Crystal	Space group	System	Functional	Remark	Top optical phonon [cm⁻¹]
TiIr7	No. 225	-2% isotropic strain within the (001) plane	PET-OMat-S (machine-learned potential)	without LO-TO splitting	223
Mn2OsSi	No. 216	-	HSE06	not the ground state; without LO-TO splitting	302
ScTlS2	No. 166	-	PBEsol	without LO-TO splitting	310
AlGeF5	No. 71	-	r2SCAN	has imaginary modes; without LO-TO splitting	587
Ba4Pt	No. 221	-	SevenNet-0 (machine-learned potential)	without LO-TO splitting	68
YAuZnIn	No. 216	-	PBEsol	without LO-TO splitting	163
SrMg2La	P4/mmm	-	vdW-DF3-opt2	without LO-TO splitting	183
InAsO4	No. 141	-	r2SCAN	without LO-TO splitting	892